Simulation summary

KCe₂Te₄Se₂ (space group C2/m) / r²SCAN+rVV10 / Te–Te nearest-neighbor distance 2.76 Å / nearest-neighbour bond length d(Ce–Se) 2.91 Å / nearest-neighbour bond length d(K–Te) 3.59 Å
RbVO₂(SO₄) (space group P2₁2₁2₁) / r²SCAN / nearest-neighbour bond length d(S–O) 1.44 Å / nearest-neighbour bond length d(V–O) 1.59 Å / nearest-neighbour bond length d(Rb–O) 2.86 Å
Sr2Au2Ga3 (space group C2/m) / r²SCAN / Ga–Ga nearest-neighbor distance 2.47 Å / nearest-neighbour bond length d(Au–Ga) 2.60 Å / nearest-neighbour bond length d(Sr–Ga) 3.22 Å
SnSi₇N₁₀ (space group Pc) / r²SCAN / nearest-neighbour bond length d(Si–N) 1.65 Å / nearest-neighbour bond length d(Sn–N) 2.24 Å